Simulation summary

crystal	space group	method	result
orthorhombic ordered GeZr0.5Hf0.5O3	Pmm2	PBEsol	unit-cell volume 136.8 Å³; number of atoms in the cell 10
monoclinic Y6C2N	C2/m	r2SCAN+rVV10	unit-cell volume (18 atoms) 398.5 Å³
tetragonal MnCo4Ge6	I-42m	HSE06	unit-cell volume 313.9 Å³; number of atoms in the cell 22
trigonal FeCo2	P-3m1	PBEsol	unit-cell volume (3 atoms) 31.92 Å³
AgCuAl2Te4	I-4	r2SCAN+rVV10	unit-cell volume (Z = 2) 457.3 Å³
Ag	R-3m	rev-vdW-DF2	unit-cell volume (hexagonal axes) 157.6 Å³; number of atoms in the cell 9
orthorhombic RbTl4Br2Cl3	Immm	r2SCAN+rVV10	unit-cell volume (20 atoms) 684.8 Å³; volume per atom 34.24 Å³
monoclinic ZrNb3Si4	Pm	PBE	unit-cell volume (Z = 1) 128.3 Å³
orthorhombic TlBa2LaO5	Cmc2_1	r²SCAN	unit-cell volume (Z = 4) 646.2 Å³
orthorhombic ordered AlP0.6Sb0.4	Imm2	r²SCAN	unit-cell volume 474.2 Å³; number of atoms in the cell 20; volume per atom 23.71 Å³
tetragonal Zr2Ni2IrPtAl2	P-4m2	r²SCAN	unit-cell volume 122.9 Å³; number of formula units Z 1
trigonal Sn2GeSi	P-3m1	r²SCAN	unit-cell volume 223.9 Å³; number of formula units Z 2
wurtzite MgS	P63mc	r²SCAN	unit-cell volume 90.72 Å³; number of atoms in the cell 4; volume per atom 22.68 Å³
cubic ordered CdTe0.25Se0.75	P-43m	vdW-DF-cx	unit-cell volume (8 atoms) 237.0 Å³
tetragonal BaCdTe2	I-42d	r2SCAN+rVV10	unit-cell volume 591.4 Å³; number of formula units Z 4; volume per atom 36.96 Å³
monoclinic MnRhP4	P2/m	LDA	unit-cell volume (Z = 1) 79.34 Å³
rhombohedral TaNb4	R-3m	OFR2	unit-cell volume (hexagonal axes) 265.3 Å³; number of formula units Z 3
Cu2HgI4	P-42m	PBEsol	unit-cell volume (7 atoms) 227.3 Å³
rhombohedral K5HCl4	R-3m	HSE06	unit-cell volume (hexagonal axes, Z = 3) 911.2 Å³; volume per atom 30.37 Å³
hexagonal Ti6InGa	P-6m2	r²SCAN	unit-cell volume 136.8 Å³; number of formula units Z 1; volume per atom 17.10 Å³
orthorhombic magnesium metatitanate (MgTiO3)	Imma	PBEsol	unit-cell volume 202.7 Å³; number of atoms in the cell 20; volume per atom 10.14 Å³
WSnS3Se	P3m1	PBE+D3(BJ)	unit-cell volume (Z = 1) 120.9 Å³
rhombohedral TiTa2SiC4	R3m	r²SCAN	unit-cell volume (hexagonal axes) 247.3 Å³; number of formula units Z 3
orthorhombic Ta2W3Mo	Cmm2	MACE-MPA-0 (machine-learned potential)	unit-cell volume 200.3 Å³; number of formula units Z 2
MoSi2O7	Ima2	r2SCAN+U	unit-cell volume 608.0 Å³; number of atoms in the cell 40; volume per atom 15.20 Å³
hexagonal Sc3Cu2Ag3	P-62m	SevenNet-l3i5 (machine-learned potential)	unit-cell volume 149.2 Å³; number of formula units Z 1
SrMgSb	I4/mmm	PBEsol	unit-cell volume 345.2 Å³; number of formula units Z 4
rhombohedral LiGeP	R3m	PET-OMat-S (machine-learned potential)	unit-cell volume (hexagonal axes) 168.8 Å³; number of atoms in the cell 9
matlockite-type barium hydride bromide	-	r2SCAN+rVV10	unit-cell volume (Z = 2) 149.5 Å³
orthorhombic Zr2AuGa	Cmmm	PET-OMat-S (machine-learned potential)	unit-cell volume 154.9 Å³; number of atoms in the cell 8
cubic BaCd	Pm-3m	r2SCAN+rVV10	unit-cell volume 73.90 Å³; number of formula units Z 1
monoclinic TiPt2PdSi4	Pm	LDA	unit-cell volume (Z = 1) 117.9 Å³